Simulation summary

vacancy-ordered double perovskite cesium hexachlorogermanate by MACE-MPA-0 (machine-learned potential) → volume of the unit cell 1205 Å³, number of formula units Z 4
Ba$_{4}$ZnAu [#123] by WC → volume of the unit cell 220.3 Å³, number of atoms in the cell 6
K$_{8}$CrO$_{6}$ [#185] by PBE+U → volume of the unit cell 638.7 Å³, number of atoms in the cell 30, volume per atom 21.29 Å³
Ag2TiS3 [Cc] by r2SCAN0 → volume of the unit cell (Z = 4) 547.8 Å³
Hg$_{2}$BeTe$_{3}$ [#44] by PET-OMat-S (machine-learned potential) → volume of the unit cell (12 atoms) 377.1 Å³
hafnium gold nitride Hf3AuN [Pm-3m] by rVV10 → volume of the unit cell 87.22 Å³, number of formula units Z 1
Mg$_{6}$WTeO$_{12}$ [#148] by DFT-PBEsol → volume of the unit cell (hexagonal axes) 659.0 Å³, number of atoms in the cell 60, volume per atom 10.98 Å³
Li$_{2}$SiS$_{2}$Se [#44] by DFT-PBEsol → volume of the unit cell (Z = 2) 242.3 Å³, volume per atom 20.19 Å³